First-principles data

* NpY2Cs3Te6 (space group C2/m, #12): r2SCAN+rVV10 principal EFG component V_zz at the Y site 0.36 ×10²¹ V/m², EFG asymmetry parameter η at the Y site 0.54
* NiMoB2 (space group P21/m, #11): r²SCAN principal EFG component V_zz at the Mo site 6.39 ×10²¹ V/m², EFG asymmetry parameter η at the Mo site 0.85, absolute value of the nuclear quadrupole coupling constant of molybdenum 3.40 MHz, highest pure quadrupole resonance frequency of molybdenum 0.921 MHz, principal EFG component V_zz at the Ni site 1.23 ×10²¹ V/m², EFG asymmetry parameter η at the Ni site 0.73
* ZrCu2Zn3 (space group P6/mmm): r²SCAN principal EFG component V_zz at the Zr site 3.99 ×10²¹ V/m², EFG asymmetry parameter η at the Zr site 0.00, absolute value of the nuclear quadrupole coupling constant of zirconium 17.0 MHz, highest pure quadrupole resonance frequency of zirconium 5.09 MHz, principal EFG component V_zz at the Cu site -3.02 ×10²¹ V/m², EFG asymmetry parameter η at the Cu site 0.00
* Rb3Y3HfS8 (space group R-3m): r2SCAN+rVV10 principal EFG component V_zz at the Rb site -7.07 ×10²¹ V/m², EFG asymmetry parameter η at the Rb site 0.35, absolute value of the nuclear quadrupole coupling constant of rubidium 22.8 MHz, highest pure quadrupole resonance frequency of rubidium 11.6 MHz, principal EFG component V_zz at the Y site 3.02 ×10²¹ V/m², EFG asymmetry parameter η at the Y site 0.20
* PtV3Nb2 (space group P63/mmc, #194): r²SCAN principal EFG component V_zz at the Nb site -1.07 ×10²¹ V/m², EFG asymmetry parameter η at the Nb site 0.00, absolute value of the nuclear quadrupole coupling constant of niobium 8.28 MHz, highest pure quadrupole resonance frequency of niobium 1.38 MHz, principal EFG component V_zz at the V site -2.47 ×10²¹ V/m², EFG asymmetry parameter η at the V site 0.43
* Hg3Te3SO12 (space group P-1, #2): r2SCAN+rVV10 principal EFG component V_zz at the S site 0.91 ×10²¹ V/m², EFG asymmetry parameter η at the S site 0.37, absolute value of the nuclear quadrupole coupling constant of sulfur 1.53 MHz, highest pure quadrupole resonance frequency of sulfur 0.781 MHz
* Au9Ca3Sb2 (space group Immm, #71): r²SCAN principal EFG component V_zz at the Sb site 14.4 ×10²¹ V/m², EFG asymmetry parameter η at the Sb site 0.90, absolute value of the nuclear quadrupole coupling constant of antimony 188 MHz, highest pure quadrupole resonance frequency of antimony 50.6 MHz
* TaSc2Ca3N6 (space group C2/m, #12): r²SCAN principal EFG component V_zz at the Sc site 1.04 ×10²¹ V/m², EFG asymmetry parameter η at the Sc site 0.06, absolute value of the nuclear quadrupole coupling constant of scandium 5.53 MHz, highest pure quadrupole resonance frequency of scandium 1.19 MHz, principal EFG component V_zz at the Ta site 3.28 ×10²¹ V/m², EFG asymmetry parameter η at the Ta site 0.25
* Sn2ZnAu2 (space group P21/m, #11): r²SCAN principal EFG component V_zz at the Zn site 6.26 ×10²¹ V/m², EFG asymmetry parameter η at the Zn site 0.36, absolute value of the nuclear quadrupole coupling constant of zinc 18.5 MHz, highest pure quadrupole resonance frequency of zinc 5.41 MHz
* YbAgAuSi2 (space group I-4m2): r²SCAN principal EFG component V_zz at the Ag site -2.21 ×10²¹ V/m², EFG asymmetry parameter η at the Ag site 0.00, principal EFG component V_zz at the Si site 0.70 ×10²¹ V/m²
* Bi3NaO4Cl2 (space group Amm2, #38): r²SCAN principal EFG component V_zz at the Na site 0.79 ×10²¹ V/m², EFG asymmetry parameter η at the Na site 0.09, absolute value of the nuclear quadrupole coupling constant of sodium 1.98 MHz, highest pure quadrupole resonance frequency of sodium 0.993 MHz, principal EFG component V_zz at the O site -6.98 ×10²¹ V/m², EFG asymmetry parameter η at the O site 0.21
* Tl2OsBr4F2 (space group C2/m): r2SCAN+rVV10 principal EFG component V_zz at the F site 12.7 ×10²¹ V/m², EFG asymmetry parameter η at the F site 0.06
* SnSc7 (space group Fm-3m, #225): r²SCAN principal EFG component V_zz at the Sn site 0.49 ×10²¹ V/m², EFG asymmetry parameter η at the Sn site 0.00
* K3NbOHF7 (space group C2/c, #15): r²SCAN principal EFG component V_zz at the Nb site -15.5 ×10²¹ V/m², EFG asymmetry parameter η at the Nb site 0.13, absolute value of the nuclear quadrupole coupling constant of niobium 120 MHz, highest pure quadrupole resonance frequency of niobium 19.9 MHz, principal EFG component V_zz at the O site -5.45 ×10²¹ V/m², EFG asymmetry parameter η at the O site 0.05
* In4KS5Cl (space group P21/m, #11): r²SCAN principal EFG component V_zz at the K site -1.01 ×10²¹ V/m², EFG asymmetry parameter η at the K site 0.55, absolute value of the nuclear quadrupole coupling constant of potassium 1.48 MHz, highest pure quadrupole resonance frequency of potassium 0.774 MHz, principal EFG component V_zz at the Cl site -5.97 ×10²¹ V/m², EFG asymmetry parameter η at the Cl site 0.45
* PbNa2F4 (space group Fd-3m, #227): r²SCAN principal EFG component V_zz at the Na site -0.54 ×10²¹ V/m², EFG asymmetry parameter η at the Na site 0.00, absolute value of the nuclear quadrupole coupling constant of sodium 1.35 MHz, highest pure quadrupole resonance frequency of sodium 0.674 MHz, EFG asymmetry parameter η at the Pb site 0.00